At the r²SCAN with HSE06 band edges level, an As-site vacancy ($\mathrm{V_{As}}$) in NbO$_5$As (P4/n, tetragonal) (in the growth that favours it most) (remark: further charges may be stable) shows a formation energy with Fermi level in mid gap of 6.95 eV.